Calculations on electrons as charge carriers in GeO2 (germanium oxide) (space group Ama2) with HSE06 + SOC yield a Seebeck coefficient at room temperature and a carrier concentration of 1e+18 cm⁻³ of -400 μV/K, a Seebeck coefficient at room temperature and a carrier concentration of 1e+19 cm⁻³ of -210 μV/K and a Seebeck coefficient at room temperature and a carrier concentration of 1e+20 cm⁻³ of -67 μV/K. With r²SCAN + SOC, we obtain for valence-band holes in Li2VO2(PO4) (space group Pna2_1) (remark: The holes are so heavy that they may hop rather than move in bands, which the calculation assumes) a Seebeck coefficient at room temperature and a carrier concentration of 1e+18 cm⁻³ of 768 μV/K, a Seebeck coefficient at room temperature and a carrier concentration of 1e+19 cm⁻³ of 570 μV/K, a Seebeck coefficient at room temperature and a carrier concentration of 1e+20 cm⁻³ of 372 μV/K and a Seebeck coefficient at room temperature and a carrier concentration of 1e+21 cm⁻³ of 176 μV/K. With r²SCAN + SOC, we obtain for valence-band holes in Ca3Al2As4 (space group C2/c) a Seebeck coefficient at room temperature and a carrier concentration of 1e+18 cm⁻³ of 371 μV/K, a Seebeck coefficient at room temperature and a carrier concentration of 1e+19 cm⁻³ of 186 μV/K and a Seebeck coefficient at room temperature and a carrier concentration of 1e+20 cm⁻³ of 61 μV/K. With HSE06 + SOC, we obtain for holes in α'-Sr2SiO4 (space group Pnma) a Seebeck coefficient at room temperature and a carrier concentration of 1e+18 cm⁻³ of 655 μV/K, a Seebeck coefficient at room temperature and a carrier concentration of 1e+19 cm⁻³ of 457 μV/K, a Seebeck coefficient at room temperature and a carrier concentration of 1e+20 cm⁻³ of 270 μV/K and a Seebeck coefficient at room temperature and a carrier concentration of 1e+21 cm⁻³ of 129 μV/K. Calculations on holes in InNbO4 (space group Pnc2) with HSE06 + SOC yield a Seebeck coefficient at room temperature and a carrier concentration of 1e+18 cm⁻³ of 669 μV/K, a Seebeck coefficient at room temperature and a carrier concentration of 1e+19 cm⁻³ of 471 μV/K, a Seebeck coefficient at room temperature and a carrier concentration of 1e+20 cm⁻³ of 276 μV/K and a Seebeck coefficient at room temperature and a carrier concentration of 1e+21 cm⁻³ of 104 μV/K. Calculations on valence-band holes in NaPTeO5 (space group P-1) with r²SCAN + SOC yield a Seebeck coefficient at room temperature and a carrier concentration of 1e+18 cm⁻³ of 651 μV/K, a Seebeck coefficient at room temperature and a carrier concentration of 1e+19 cm⁻³ of 454 μV/K, a Seebeck coefficient at room temperature and a carrier concentration of 1e+20 cm⁻³ of 260 μV/K and a Seebeck coefficient at room temperature and a carrier concentration of 1e+21 cm⁻³ of 89 μV/K. With HSE06 + SOC, we obtain for electrons as charge carriers in MgO (magnesia) a Seebeck coefficient at room temperature and a carrier concentration of 1e+18 cm⁻³ of -362 μV/K, a Seebeck coefficient at room temperature and a carrier concentration of 1e+19 cm⁻³ of -175 μV/K and a Seebeck coefficient at room temperature and a carrier concentration of 1e+20 cm⁻³ of -50 μV/K. With HSE06 + SOC, we obtain for valence-band holes in K2Mg5Sn3 (space group I4/mmm) a Seebeck coefficient at room temperature and a carrier concentration of 1e+18 cm⁻³ of 18 μV/K, a Seebeck coefficient at room temperature and a carrier concentration of 1e+19 cm⁻³ of 20 μV/K, a Seebeck coefficient at room temperature and a carrier concentration of 1e+20 cm⁻³ of 38 μV/K and a Seebeck coefficient at room temperature and a carrier concentration of 1e+21 cm⁻³ of 17 μV/K. Calculations on electrons as charge carriers in Cs2HgSe2 (space group Pbam) with r²SCAN + SOC yield a Seebeck coefficient at room temperature and a carrier concentration of 1e+18 cm⁻³ of -424 μV/K, a Seebeck coefficient at room temperature and a carrier concentration of 1e+19 cm⁻³ of -232 μV/K, a Seebeck coefficient at room temperature and a carrier concentration of 1e+20 cm⁻³ of -83 μV/K and a Seebeck coefficient at room temperature and a carrier concentration of 1e+21 cm⁻³ of -48 μV/K. With HSE06 + SOC, we obtain for electrons in Y2(CN2)3 (space group C2/m) a Seebeck coefficient at room temperature and a carrier concentration of 1e+18 cm⁻³ of -593 μV/K, a Seebeck coefficient at room temperature and a carrier concentration of 1e+19 cm⁻³ of -394 μV/K, a Seebeck coefficient at room temperature and a carrier concentration of 1e+20 cm⁻³ of -197 μV/K and a Seebeck coefficient at room temperature and a carrier concentration of 1e+21 cm⁻³ of -35 μV/K. Calculations on electrons as charge carriers in Ba5Ti2N6 (space group P-1) with r²SCAN + SOC yield a Seebeck coefficient at room temperature and a carrier concentration of 1e+18 cm⁻³ of -507 μV/K, a Seebeck coefficient at room temperature and a carrier concentration of 1e+19 cm⁻³ of -311 μV/K, a Seebeck coefficient at room temperature and a carrier concentration of 1e+20 cm⁻³ of -134 μV/K and a Seebeck coefficient at room temperature and a carrier concentration of 1e+21 cm⁻³ of -32 μV/K. Calculations on electrons as charge carriers in PrPt3B (space group P4mm) with HSE06 hybrid DFT yield a Seebeck coefficient at room temperature and a carrier concentration of 1e+18 cm⁻³ of 0 μV/K, a Seebeck coefficient at room temperature and a carrier concentration of 1e+19 cm⁻³ of 0 μV/K, a Seebeck coefficient at room temperature and a carrier concentration of 1e+20 cm⁻³ of 0 μV/K and a Seebeck coefficient at room temperature and a carrier concentration of 1e+21 cm⁻³ of -2 μV/K. With HSE06 + SOC, we obtain for electrons as charge carriers in cubic perovskite potassium magnesium hydride a Seebeck coefficient at room temperature and a carrier concentration of 1e+18 cm⁻³ of -359 μV/K, a Seebeck coefficient at room temperature and a carrier concentration of 1e+19 cm⁻³ of -174 μV/K and a Seebeck coefficient at room temperature and a carrier concentration of 1e+20 cm⁻³ of -50 μV/K. With r²SCAN + SOC, we obtain for electrons as charge carriers in Ag2O3 (disilver trioxide) (space group Fdd2) (remark: The undoped crystal's own electrons and holes change the coefficient by 10 μV/K or more up to 10¹⁸ per cm³ at 600 K and up to 10¹⁹ at 900 K, and the second set's often at heavier doping and lower temperature too. Those values hang on the gap, and on giving electrons and holes the same relaxation time. r2SCAN usually makes a gap too narrow. HSE06 gives these bands a gap of 1.71 eV) a Seebeck coefficient at room temperature and a carrier concentration of 1e+18 cm⁻³ of -591 μV/K, a Seebeck coefficient at room temperature and a carrier concentration of 1e+19 cm⁻³ of -394 μV/K, a Seebeck coefficient at room temperature and a carrier concentration of 1e+20 cm⁻³ of -206 μV/K and a Seebeck coefficient at room temperature and a carrier concentration of 1e+21 cm⁻³ of -59 μV/K. Calculations on electrons as charge carriers in CuGe2P3 (space group Cc) with HSE06 + SOC yield a Seebeck coefficient at room temperature and a carrier concentration of 1e+18 cm⁻³ of -362 μV/K, a Seebeck coefficient at room temperature and a carrier concentration of 1e+19 cm⁻³ of -181 μV/K, a Seebeck coefficient at room temperature and a carrier concentration of 1e+20 cm⁻³ of -57 μV/K and a Seebeck coefficient at room temperature and a carrier concentration of 1e+21 cm⁻³ of -38 μV/K. Calculations on electrons as charge carriers in AgCu2SbS4 (space group I-42m) with HSE06 + SOC yield a Seebeck coefficient at room temperature and a carrier concentration of 1e+18 cm⁻³ of -251 μV/K, a Seebeck coefficient at room temperature and a carrier concentration of 1e+19 cm⁻³ of -95 μV/K and a Seebeck coefficient at room temperature and a carrier concentration of 1e+20 cm⁻³ of -52 μV/K. Calculations on electrons as charge carriers in RuPS (space group P2_1/c) with r²SCAN + SOC (remark: The undoped crystal's own electrons and holes change the coefficient by 10 μV/K or more up to 10¹⁸ per cm³ at 600 K and up to 10¹⁹ at 900 K, and the second set's often at heavier doping and lower temperature too. Those values, of which some even have their sign reversed, hang on the gap, and on giving electrons and holes the same relaxation time. r2SCAN usually makes a gap too narrow. HSE06 gives these bands a gap of 1.23 eV) yield a Seebeck coefficient at room temperature and a carrier concentration of 1e+18 cm⁻³ of -610 μV/K, a Seebeck coefficient at room temperature and a carrier concentration of 1e+19 cm⁻³ of -413 μV/K, a Seebeck coefficient at room temperature and a carrier concentration of 1e+20 cm⁻³ of -222 μV/K and a Seebeck coefficient at room temperature and a carrier concentration of 1e+21 cm⁻³ of -73 μV/K. Calculations on electrons as charge carriers in double perovskite Ba2ScNbO6 with r²SCAN + SOC yield a Seebeck coefficient at room temperature and a carrier concentration of 1e+18 cm⁻³ of -629 μV/K, a Seebeck coefficient at room temperature and a carrier concentration of 1e+19 cm⁻³ of -432 μV/K, a Seebeck coefficient at room temperature and a carrier concentration of 1e+20 cm⁻³ of -244 μV/K and a Seebeck coefficient at room temperature and a carrier concentration of 1e+21 cm⁻³ of -89 μV/K. With HSE06 + SOC, we obtain for valence-band holes in CaAg4F6 (space group P1) (remark: The holes are so heavy that they may hop rather than move in bands, which the calculation assumes) a Seebeck coefficient at room temperature and a carrier concentration of 1e+18 cm⁻³ of 774 μV/K, a Seebeck coefficient at room temperature and a carrier concentration of 1e+19 cm⁻³ of 575 μV/K, a Seebeck coefficient at room temperature and a carrier concentration of 1e+20 cm⁻³ of 377 μV/K and a Seebeck coefficient at room temperature and a carrier concentration of 1e+21 cm⁻³ of 179 μV/K. Calculations on electrons as charge carriers in MgAs2O6 (space group P-31m) with HSE06 + SOC yield a Seebeck coefficient at room temperature and a carrier concentration of 1e+18 cm⁻³ of -371 μV/K, a Seebeck coefficient at room temperature and a carrier concentration of 1e+19 cm⁻³ of -184 μV/K and a Seebeck coefficient at room temperature and a carrier concentration of 1e+20 cm⁻³ of -55 μV/K. With HSE06 + SOC, we obtain for valence-band holes in LaAg2BiS4 (space group P2/m) a Seebeck coefficient at room temperature and a carrier concentration of 1e+18 cm⁻³ of 441 μV/K, a Seebeck coefficient at room temperature and a carrier concentration of 1e+19 cm⁻³ of 262 μV/K, a Seebeck coefficient at room temperature and a carrier concentration of 1e+20 cm⁻³ of 152 μV/K and a Seebeck coefficient at room temperature and a carrier concentration of 1e+21 cm⁻³ of 39 μV/K. With r²SCAN + SOC, we obtain for electrons as charge carriers in AgMgGaSe3 (space group Cm) (remark: The undoped crystal's own electrons and holes change the coefficient by 10 μV/K or more up to 10¹⁸ per cm³ at 900 K, and the second set's often at heavier doping and lower temperature too. Those values hang on the gap, and on giving electrons and holes the same relaxation time. r2SCAN usually makes a gap too narrow. HSE06 gives these bands a gap of 1.30 eV) a Seebeck coefficient at room temperature and a carrier concentration of 1e+18 cm⁻³ of -259 μV/K, a Seebeck coefficient at room temperature and a carrier concentration of 1e+19 cm⁻³ of -99 μV/K and a Seebeck coefficient at room temperature and a carrier concentration of 1e+20 cm⁻³ of -29 μV/K. Calculations on valence-band holes in stannite CuZn2InSe4 with r²SCAN + SOC (remark: The undoped crystal's own electrons and holes change the coefficient by 10 μV/K or more up to 10¹⁸ per cm³ at 600 K and up to 10¹⁹ at 900 K, and the second set's often at heavier doping and lower temperature too. Those values, of which some even have their sign reversed, hang on the gap, and on giving electrons and holes the same relaxation time. r2SCAN usually makes a gap too narrow. HSE06 gives these bands a gap of 1.37 eV) yield a Seebeck coefficient at room temperature and a carrier concentration of 1e+18 cm⁻³ of 539 μV/K, a Seebeck coefficient at room temperature and a carrier concentration of 1e+19 cm⁻³ of 346 μV/K, a Seebeck coefficient at room temperature and a carrier concentration of 1e+20 cm⁻³ of 178 μV/K and a Seebeck coefficient at room temperature and a carrier concentration of 1e+21 cm⁻³ of 76 μV/K. With HSE06 + SOC, we obtain for electrons in Ba5Ta4O15 (space group P-3m1) a Seebeck coefficient at room temperature and a carrier concentration of 1e+18 cm⁻³ of -528 μV/K, a Seebeck coefficient at room temperature and a carrier concentration of 1e+19 cm⁻³ of -331 μV/K, a Seebeck coefficient at room temperature and a carrier concentration of 1e+20 cm⁻³ of -147 μV/K and a Seebeck coefficient at room temperature and a carrier concentration of 1e+21 cm⁻³ of -59 μV/K. Calculations on electrons in GaAlSe3 (space group Cc) with r²SCAN + SOC yield a Seebeck coefficient at room temperature and a carrier concentration of 1e+18 cm⁻³ of -436 μV/K, a Seebeck coefficient at room temperature and a carrier concentration of 1e+19 cm⁻³ of -245 μV/K, a Seebeck coefficient at room temperature and a carrier concentration of 1e+20 cm⁻³ of -93 μV/K and a Seebeck coefficient at room temperature and a carrier concentration of 1e+21 cm⁻³ of -26 μV/K. With r²SCAN + SOC, we obtain for valence-band holes in Ba2ZnAsN (space group P2_1/m) (remark: The undoped crystal's own electrons and holes change the coefficient by 10 μV/K or more up to 10¹⁸ per cm³ at 900 K, and the second set's often at heavier doping and lower temperature too. Those values hang on the gap, and on giving electrons and holes the same relaxation time. r2SCAN usually makes a gap too narrow. HSE06 gives these bands a gap of 1.31 eV) a Seebeck coefficient at room temperature and a carrier concentration of 1e+18 cm⁻³ of 511 μV/K, a Seebeck coefficient at room temperature and a carrier concentration of 1e+19 cm⁻³ of 313 μV/K and a Seebeck coefficient at room temperature and a carrier concentration of 1e+20 cm⁻³ of 120 μV/K. Calculations on holes in Au2HfTe3 (space group C2/m) with r²SCAN + SOC (remark: The undoped crystal's own electrons and holes change the coefficient by 10 μV/K or more up to 10¹⁹ per cm³ at 600 K and up to 10²⁰ at 900 K, and the second set's often at heavier doping and lower temperature too. Those values, of which some even have their sign reversed, hang on the gap, and on giving electrons and holes the same relaxation time. r2SCAN usually makes a gap too narrow. HSE06 gives these bands a gap of 0.71 eV) yield a Seebeck coefficient at room temperature and a carrier concentration of 1e+18 cm⁻³ of 519 μV/K, a Seebeck coefficient at room temperature and a carrier concentration of 1e+19 cm⁻³ of 325 μV/K, a Seebeck coefficient at room temperature and a carrier concentration of 1e+20 cm⁻³ of 152 μV/K and a Seebeck coefficient at room temperature and a carrier concentration of 1e+21 cm⁻³ of 46 μV/K. With r²SCAN + SOC, we obtain for holes in Cs2GeSe4 (space group C2/m) a Seebeck coefficient at room temperature and a carrier concentration of 1e+18 cm⁻³ of 559 μV/K, a Seebeck coefficient at room temperature and a carrier concentration of 1e+19 cm⁻³ of 362 μV/K, a Seebeck coefficient at room temperature and a carrier concentration of 1e+20 cm⁻³ of 175 μV/K and a Seebeck coefficient at room temperature and a carrier concentration of 1e+21 cm⁻³ of 27 μV/K. With HSE06 hybrid DFT, we obtain for valence-band holes in HoAgSn (space group P6_3mc) a Seebeck coefficient at room temperature and a carrier concentration of 1e+18 cm⁻³ of -10 μV/K, a Seebeck coefficient at room temperature and a carrier concentration of 1e+19 cm⁻³ of -10 μV/K, a Seebeck coefficient at room temperature and a carrier concentration of 1e+20 cm⁻³ of -10 μV/K and a Seebeck coefficient at room temperature and a carrier concentration of 1e+21 cm⁻³ of 6 μV/K. Calculations on valence-band holes in BaTeS2 (space group Imm2) with r²SCAN + SOC (remark: The undoped crystal's own electrons and holes change the coefficient by 10 μV/K or more up to 10¹⁸ per cm³ at 900 K, and the second set's often at heavier doping and lower temperature too. Those values hang on the gap, and on giving electrons and holes the same relaxation time. r2SCAN usually makes a gap too narrow. HSE06 gives these bands a gap of 1.64 eV) yield a Seebeck coefficient at room temperature and a carrier concentration of 1e+18 cm⁻³ of 453 μV/K, a Seebeck coefficient at room temperature and a carrier concentration of 1e+19 cm⁻³ of 259 μV/K, a Seebeck coefficient at room temperature and a carrier concentration of 1e+20 cm⁻³ of 102 μV/K and a Seebeck coefficient at room temperature and a carrier concentration of 1e+21 cm⁻³ of 37 μV/K. With HSE06 + SOC, we obtain for valence-band holes in Sr3SiO (space group Imma) a Seebeck coefficient at room temperature and a carrier concentration of 1e+18 cm⁻³ of 363 μV/K, a Seebeck coefficient at room temperature and a carrier concentration of 1e+19 cm⁻³ of 201 μV/K, a Seebeck coefficient at room temperature and a carrier concentration of 1e+20 cm⁻³ of 86 μV/K and a Seebeck coefficient at room temperature and a carrier concentration of 1e+21 cm⁻³ of 23 μV/K. Calculations on valence-band holes in Ag3TaSe2S2 (space group Cmm2) with HSE06 + SOC yield a Seebeck coefficient at room temperature and a carrier concentration of 1e+18 cm⁻³ of 482 μV/K, a Seebeck coefficient at room temperature and a carrier concentration of 1e+19 cm⁻³ of 291 μV/K, a Seebeck coefficient at room temperature and a carrier concentration of 1e+20 cm⁻³ of 154 μV/K and a Seebeck coefficient at room temperature and a carrier concentration of 1e+21 cm⁻³ of 69 μV/K.